DFT results

According to DFT (r2SCAN), SrTl3 in Pm-3m has a conventional cell volume of 121.1 Å³, a number of atoms in the cell of 4 and a volume per atom of 30.27 Å³.